r2SCAN+rVV10 run on amorphous La0.51Al0.34Zr0.15O1.22N0.23 (remark: a learned potential made the glass) finished: mean Born charge (Al) = 2.66 e, mean Born charge (La) = 4.05 e, mean Born charge (N) = -2.85 e, mean Born charge (O) = -2.41 e, mean Born charge (Zr) = 4.35 e